Simulation summary

Within r²SCAN, a dilute La solute in Zr5Si4 (space group P41212) (remark: it replaces Zr; with a chemical potential of -0.72 eV for the replaced atom) is found to have an enthalpy of solution from the pure element of 0.27 eV.
A dilute Al solute in Hf2Ga3 (space group Fdd2) was studied in r²SCAN (remark: it replaces Ga; with a chemical potential of -0.39 eV for the replaced atom), where its enthalpy of solution from the pure element equals -0.40 eV.
Within r²SCAN, a dilute Te solute in rock-salt TiC (space group Fm-3m) (remark: it replaces C; with a chemical potential of -0.93 eV for the replaced atom) is found to have an enthalpy of solution from the pure element of 4.89 eV.
Within r²SCAN, a dilute Co solute in δ-WN (space group P-6m2) (remark: it replaces W; with a chemical potential of 0.0 eV for the replaced atom) is found to have an enthalpy of solution from the pure element of -1.01 eV.
Within r²SCAN+rVV10, Ir as a dilute alloying solute in graphite (C) (space group P6$_{3}$/mmc, No. 194) (remark: it replaces C) is found to have an enthalpy of solution from the pure element of 5.59 eV, an enthalpy of solution at saturation of 5.59 eV and a solute relaxation volume of 6.7 Å³ per solute atom.
A dilute Ag solute in η-AuSn4 (space group Ccce) was studied in r²SCAN (remark: it replaces Sn; with a chemical potential of 0.0 eV for the replaced atom), where its enthalpy of solution from the pure element equals 0.07 eV.
Within r²SCAN, dilute Ta incorporated on the Y sublattice in tetragonal YB$_{4}$ (space group P4/mbm, No. 127) (remark: with a chemical potential of -3.23 eV for the replaced atom) is found to have an enthalpy of solution from the pure element of 0.82 eV.
Within r²SCAN, Sn as a dilute alloying solute in rhombohedral Ni$_{12}$YB$_{6}$ (space group R$\bar{3}$m, No. 166) (remark: it replaces Ni; with a chemical potential of -0.29 eV for the replaced atom) is found to have an enthalpy of solution from the pure element of 1.59 eV.
A dilute As solute in Fe3Si (space group Fm-3m) was studied in r²SCAN (remark: it replaces Si; with a chemical potential of -0.62 eV for the replaced atom), where its enthalpy of solution from the pure element equals 0.42 eV.
A dilute Sn solute in NiZnSb (space group F-43m) was studied in r²SCAN (remark: it replaces Sb; with a chemical potential of -0.22 eV for the replaced atom), where its enthalpy of solution from the pure element equals 0.00 eV.
Cu as a dilute alloying solute in hexagonal Al$_{3}$Ni$_{2}$Y (space group P6/mmm, No. 191) was studied in r²SCAN (remark: it replaces Ni; with a chemical potential of -0.97 eV for the replaced atom), where its enthalpy of solution from the pure element equals -0.31 eV.
Sn as a dilute alloying solute in Nb$_{2}$CS MAX phase (space group P6$_{3}$/mmc, No. 194) was studied in r²SCAN (remark: it replaces S; with a chemical potential of -2.07 eV for the replaced atom), where its enthalpy of solution from the pure element equals 1.30 eV.
A dilute Ca solute in TiVMn2 (space group P4/mmm) was studied in r²SCAN (remark: it replaces Ti; with a chemical potential of -0.21 eV for the replaced atom), where its enthalpy of solution from the pure element equals 2.83 eV.